First-principles data

tetragonal ordered Mo0.25W0.75 [P4/mmm] / r²SCAN / unit-cell volume (4 atoms): 63.36 Å³
rhombohedral GaAl2Ge [R3m] / rev-vdW-DF2 / conventional cell volume (hexagonal axes): 232.1 Å³ / number of formula units Z: 3 / volume per atom: 19.34 Å³
tetragonal BaMnNiP2 [I-4m2] / vdW-DF2 / unit cell volume: 198.9 Å³ / number of formula units Z: 2
orthorhombic Mg3In2Si3 [Immm] / PET-OMAD-S (machine-learned potential) / cell volume V: 311.1 Å³ / number of atoms in the cell: 16